[r2SCAN+rVV10 and r2SCAN] Th(SO4)(TeO3) (#14): electron Frohlich coupling = 7.83, mean longitudinal polar phonon = 52 meV